DFT results

| Formula | Symmetry | Theory | Result |
|---|---|---|---|
| GaNaO4Zn2 | I-42m | r2SCAN | volume of the conventional unit cell (16 atoms) 195.5 Å³; volume per atom 12.22 Å³ |
| Ge2Sc3 | P4/mbm | r2SCAN | unit cell volume (10 atoms) 200.1 Å³ |
| As3Ni5Si | C2/c | PBE | unit cell volume (36 atoms) 493.9 Å³ |
| β-BaO8P2Zr | - | SevenNet-0 (machine-learned potential) | unit cell volume (Z = 1) 189.3 Å³; volume per atom 15.77 Å³ |
| Na2ScTiO4 | P2/m | PBEsol | conventional cell volume (8 atoms) 88.60 Å³ |
| PtSi2Ti | Pmn21 | PET-MAD-S 1.6 (machine-learned potential) | unit-cell volume 123.6 Å³; number of formula units Z 2 |
| Mg2N2Zn | P3m1 | HSE06 | unit cell volume (Z = 1) 56.65 Å³ |
| B2Pd5 | C2/c | PBEsol | conventional cell volume 339.9 Å³; number of atoms in the cell 28 |
| CaCd2Te4Zn | R3m | PET-MAD-S 1.6 (machine-learned potential) | unit cell volume (hexagonal axes) 852.7 Å³; number of formula units Z 3 |
| double perovskite BiBr6Cs2In | - | r²SCAN+rVV10 | cell volume 1588 Å³; number of atoms in the cell 40; volume per atom 39.71 Å³ |
| In2Ga3P3S3 | Pmm2 | PBEsol | unit-cell volume 250.8 Å³; number of formula units Z 1 |
| LiBa4Ta3O12 | P63mc | HSE06 | cell volume V (40 atoms) 555.6 Å³; volume per atom 13.89 Å³ |